Simulation summary

TiMnIrAl in No. 119 | r2SCAN meta-GGA | V$_{zz}$(Al) -0.39 ×10²¹ V/m² | electric field gradient asymmetry η at the aluminum nucleus 0.20 | Al quadrupolar coupling magnitude 1.37 MHz | highest pure quadrupole resonance frequency of aluminum 0.408 MHz